Computed values

| compound | space group | case | functional | remark | result | measured |
|---|---|---|---|---|---|---|
| Al$_{2}$Cu$_{4}$Sr$_{3}$ | #12 | - | r2SCAN | - | VLT (10 nm film) 41 %; width of the hyperbolic region 0.00 eV; mean interband ε″ (800–2500 nm) 37 | - |
| NiZrP$_{2}$ | #129 | - | r2SCAN | - | Zr 4d electron count per atom (filled states) 3.2; centroid of the occupied Zr 4d PDOS (E$_{F}$ = 0) -3.39 eV; Ni 3d electron count per atom (filled states) 8.9; centroid of the occupied Ni 3d PDOS (E$_{F}$ = 0) -2.36 eV; P 3p electron count per atom (filled states) 3.6; centroid of the occupied P 3p PDOS (E$_{F}$ = 0) -4.70 eV | - |
| ZnAl2S4 | P-42m | on the lattice of ZnAl2Se4 | r2SCAN | - | calculated band-gap energy 2.71 eV | unstrained ZnAl2S4 (layered hexagonal): band gap 4.36 eV |
| HgCdBeSe$_{3}$ | #156 | - | MACE-MPA-0 (machine-learned potential) | - | lowest Γ-point phonon frequency excluding acoustic modes (imaginary reported as negative) 23.50 cm-1 | - |
| HgAg$_{2}$SiO$_{4}$ | #42 | - | HSE06 | - | calculated band-gap energy 1.15 eV | - |
| ZnAu$_{6}$Ca | #123 | - | r2SCAN | - | density of states at the Fermi level with spin-orbit coupling 0.34 per eV per atom | - |
| C$_{14}$H$_{22}$CuN$_{4}$ | #2 | at p = 0.5 GPa | LDA | doubtful | harmonic mean of the directional hole effective masses 6.399 m0 | - |
| Y2FeCrO6 | P21/c | at 300 K | r2SCAN+U | - | 100 × F$_{cubic}$/F$_{harmonic}$ at classical thermal displacements 14; percent of heat-carrying phonon scattering due to four-phonon processes 7; percentage of κ$_{lat}$ carried by phonon coherences 7 | - |